Calculated properties

- Ba2CdSe2F2 [P-4m2]: DFT-PBEsol unit cell volume (7 atoms) 169.6 Å³, volume per atom 24.23 Å³
- MgZrAs2 [R-3m, rhombohedral]: DFT-r2SCAN conventional cell volume (hexagonal axes, 12 atoms) 249.6 Å³
- AlRhNiZn [Imm2, orthorhombic]: DFT-r2SCAN unit cell volume 100.1 Å³, number of atoms in the cell 8, volume per atom 12.52 Å³
- V12O29 [C2/m]: r2SCAN+U cell volume (82 atoms) 997.1 Å³